DFT results

With LDA, we obtain for MgPb4S3Se2 (No. 8) a conventional cell volume (Z = 2) of 494.9 Å³ and a volume per atom of 24.74 Å³.
With TPSS, we obtain for BaCaZr2O6 (No. 38) a volume of the conventional unit cell of 292.6 Å³ and a number of formula units Z of 2.
Calculations on Hf3SiC (No. 63) with MACE-MPA-0 (machine-learned potential) yield a unit cell volume (20 atoms) of 326.1 Å³ and a volume per atom of 16.31 Å³.
With r²SCANh, we obtain for hcp Re (P63/mmc) a conventional cell volume of 29.16 Å³, a number of atoms in the cell of 2 and a volume per atom of 14.58 Å³.
With r²SCAN, we obtain for InGaAlN3 (No. 8) a volume of the conventional unit cell of 147.2 Å³ and a number of atoms in the cell of 12.
Calculations on W2Nb (No. 65) with vdW-DF3-opt2 yield a unit cell volume (12 atoms) of 196.7 Å³.
With PET-OMAD-S (machine-learned potential), we obtain for ordered Sn0.375Si0.625 (No. 38) a volume of the unit cell of 398.0 Å³ and a number of atoms in the cell of 16.
With LDA, we obtain for KRbSn2O3 (No. 166) a conventional cell volume (hexagonal axes, 21 atoms) of 433.4 Å³.
With r²SCAN, we obtain for PdCu (No. 62) a unit cell volume (Z = 8) of 213.5 Å³.
Calculations on Y4BiTiTe4 (No. 87) with r²SCAN yield a unit-cell volume of 580.0 Å³ and a number of atoms in the cell of 20.
With r²SCAN+rVV10, we obtain for Cs18Br19 (No. 10) a volume of the unit cell (74 atoms) of 3070 Å³.
With r²SCAN, we obtain for CaMg2FeNi8 (No. 166) a volume of the unit cell (hexagonal axes) of 478.4 Å³, a number of atoms in the cell of 36 and a volume per atom of 13.29 Å³.
Calculations on Hg2Zn3Se2Te3 (No. 160) with Stillinger-Weber (force field) yield a unit cell volume (hexagonal axes) of 847.7 Å³ and a number of formula units Z of 3.
Calculations on La3BiO (Pm-3m) with r²SCAN+rVV10 yield a conventional cell volume (Z = 1) of 128.5 Å³ and a volume per atom of 25.69 Å³.
Calculations on ScSn2Bi3 (P-3m1) with r²SCAN+rVV10 yield a cell volume of 179.7 Å³ and a number of atoms in the cell of 6.
Calculations on Mg2CaBN3 (P63/mmc) with r²SCAN yield a cell volume V (14 atoms) of 201.0 Å³.
Calculations on InGeAsS (No. 160) with r²SCAN yield a cell volume (hexagonal axes, Z = 3) of 316.8 Å³ and a volume per atom of 26.40 Å³.
With r²SCAN, we obtain for UIr3B2 (No. 191) a cell volume of 81.12 Å³, a number of formula units Z of 1 and a volume per atom of 13.52 Å³.
With r²SCAN, we obtain for TaPd2Ni (No. 123) a unit-cell volume (Z = 1) of 57.22 Å³ and a volume per atom of 14.31 Å³.
Calculations on TiAl2 (No. 180) with r²SCAN yield a conventional cell volume of 149.8 Å³ and a number of formula units Z of 3.
With r²SCAN, we obtain for Ti3SnC (No. 221) a conventional cell volume of 75.90 Å³, a number of atoms in the cell of 5 and a volume per atom of 15.18 Å³.
Calculations on LaYCu4H (No. 187) with r²SCAN yield a volume of the conventional unit cell (Z = 1) of 119.6 Å³.
Calculations on BaCrReO6 (No. 149) with r²SCAN+U yield a volume of the unit cell of 131.8 Å³ and a number of formula units Z of 1.
Calculations on Ba6Pd3O (No. 36) with r²SCAN yield a conventional cell volume (40 atoms) of 1485 Å³.